N3 Sc1 W1 (P2<sub>1</sub>/m), native Sc interstitial by r2SCAN with HSE06 band edges (remark: further charges may be stable) -> zero phonon line (hole capture at charge +2) 1.67 eV, relaxation energy (hole capture at charge +2) 0.26 eV, mean phonon energy (hole capture at charge +2) 72 meV, lower bound on the Huang Rhys factor (hole capture at charge +2) 3.5, classical barrier to nonradiative capture (hole capture at charge +2) 1.95 eV, emission peak if radiative (hole capture at charge +2) 1.41 eV
zinc-blende Ge<sub>0.5</sub>Si<sub>0.5</sub> (F-43m), Pt on the Ge site by r2SCAN with HSE06 band edges -> zero phonon line (hole capture at charge -1) 0.75 eV, relaxation energy (hole capture at charge -1) 0.13 eV, mean phonon energy (hole capture at charge -1) 34 meV, lower bound on the Huang Rhys factor (hole capture at charge -1) 3.8, classical barrier to nonradiative capture (hole capture at charge -1) 0.75 eV, emission peak if radiative (hole capture at charge -1) 0.62 eV
Hf1 O4 Si1 (I4<sub>1</sub>/amd), Al on the Hf site by r2SCAN with HSE06 band edges -> zero phonon line (electron capture at charge 0) 5.90 eV, relaxation energy (electron capture at charge 0) 1.19 eV, mean phonon energy (electron capture at charge 0) 75 meV, lower bound on the Huang Rhys factor (electron capture at charge 0) 15.8, classical barrier to nonradiative capture (electron capture at charge 0) 4.66 eV, emission peak if radiative (electron capture at charge 0) 4.71 eV
Al1 La2 O6 Sc1 (P2<sub>1</sub>/c), missing O atom, site 4e at 0.19 0.01 0.26 by r2SCAN with HSE06 band edges -> zero phonon line (hole capture at charge +1) 3.25 eV, relaxation energy (hole capture at charge +1) 0.90 eV, mean phonon energy (hole capture at charge +1) 58 meV, lower bound on the Huang Rhys factor (hole capture at charge +1) 15.6, classical barrier to nonradiative capture (hole capture at charge +1) 1.53 eV, emission peak if radiative (hole capture at charge +1) 2.35 eV
Br4 Li2 Mg1 (Cmmm), Mn on the Mg site by r2SCAN with HSE06 band edges -> zero phonon line (electron capture at charge +1) 4.69 eV, relaxation energy (electron capture at charge +1) 0.90 eV, mean phonon energy (electron capture at charge +1) 25 meV, lower bound on the Huang Rhys factor (electron capture at charge +1) 35.6, classical barrier to nonradiative capture (electron capture at charge +1) 3.96 eV, emission peak if radiative (electron capture at charge +1) 3.78 eV
Sc2W3O12 (Pbcn), interstitial Sc by r2SCAN with HSE06 band edges (remark: further charges may be stable) -> zero phonon line (hole capture at charge +2) 3.51 eV, relaxation energy (hole capture at charge +2) 1.34 eV, mean phonon energy (hole capture at charge +2) 81 meV, lower bound on the Huang Rhys factor (hole capture at charge +2) 16.6, classical barrier to nonradiative capture (hole capture at charge +2) 0.88 eV, emission peak if radiative (hole capture at charge +2) 2.17 eV
Ga2 O3 (Pbcn), S on the O site, site 8d at 0.15 0.39 0.4 by r2SCAN with HSE06 band edges (remark: further charges may be stable) -> zero phonon line (electron capture at charge +2) 2.26 eV, relaxation energy (electron capture at charge +2) 2.44 eV, mean phonon energy (electron capture at charge +2) 40 meV, lower bound on the Huang Rhys factor (electron capture at charge +2) 61.9, classical barrier to nonradiative capture (electron capture at charge +2) 0.00 eV
Ga2 S3 (Imm2), Sn on the Ga site by r2SCAN with HSE06 band edges -> zero phonon line (hole capture at charge 0) 1.45 eV, relaxation energy (hole capture at charge 0) 0.86 eV, mean phonon energy (hole capture at charge 0) 28 meV, lower bound on the Huang Rhys factor (hole capture at charge 0) 31.2, classical barrier to nonradiative capture (hole capture at charge 0) 0.10 eV, emission peak if radiative (hole capture at charge 0) 0.59 eV
wurtzite-kesterite Cu<sub>2</sub>ZnSiS<sub>4</sub>, Co on the Zn site by r2SCAN with HSE06 band edges (remark: Its formation energy is below zero at every Fermi level, so either the crystal takes up this defect in bulk, or a competing phase that would limit it isn't listed) -> zero phonon line (hole capture at charge -1) 1.95 eV, relaxation energy (hole capture at charge -1) 0.19 eV, mean phonon energy (hole capture at charge -1) 33 meV, lower bound on the Huang Rhys factor (hole capture at charge -1) 5.8, classical barrier to nonradiative capture (hole capture at charge -1) 4.07 eV, emission peak if radiative (hole capture at charge -1) 1.76 eV
Ag1 P1 S4 Zn1 (Pna2<sub>1</sub>), missing S atom, site 4a at 0.17 0.95 0.85 by r2SCAN with HSE06 band edges (remark: further charges may be stable) -> zero phonon line (electron capture at charge +1) 2.56 eV, relaxation energy (electron capture at charge +1) 0.93 eV, mean phonon energy (electron capture at charge +1) 30 meV, classical barrier to nonradiative capture (electron capture at charge +1) 0.71 eV, emission peak if radiative (electron capture at charge +1) 1.63 eV, emission width at 300 K (electron capture at charge +1) 0.54 eV
Ba2 Ca1 O6 Te1 (Fm-3m), missing O atom by r2SCAN with HSE06 band edges (remark: further charges may be stable) -> zero phonon line (electron capture at charge +1) 2.86 eV, relaxation energy (electron capture at charge +1) 1.34 eV, mean phonon energy (electron capture at charge +1) 59 meV, lower bound on the Huang Rhys factor (electron capture at charge +1) 22.8, classical barrier to nonradiative capture (electron capture at charge +1) 0.44 eV, emission peak if radiative (electron capture at charge +1) 1.53 eV
Al1 B3 Ba3 O9 (R-3), N on the O site, site 18f at 0.03 0.89 0.13 by r2SCAN with HSE06 band edges -> zero phonon line (electron capture at charge 0) 3.63 eV, relaxation energy (electron capture at charge 0) 1.48 eV, mean phonon energy (electron capture at charge 0) 74 meV, classical barrier to nonradiative capture (electron capture at charge 0) 0.78 eV, emission peak if radiative (electron capture at charge 0) 2.15 eV, emission width at 300 K (electron capture at charge 0) 0.82 eV